Task: estimate the r²SCAN result for thortveitite-type Sc2Ge2O7.
Answer: pressure derivative of the highest zone-centre vibrational frequency 5.45 cm⁻¹ per GPa, −∂ln ω/∂ln V of the highest-frequency phonon at Γ 0.81, frequency–pressure slope of the highest-lying Raman line 5.63 cm⁻¹ per GPa, minimum Grüneisen parameter of zone-center modes above 50 cm⁻¹ -1.74, bulk modulus under hydrostatic pressure 152 GPa and highest zone-centre vibrational wavenumber excluding the longitudinal-optical (LO) shift 1032 cm⁻¹

Task: estimate the r2SCAN, from the optical spectrum result for rutile TaO2 (space group No. 136).
Answer: ω_p,intra 4.92 eV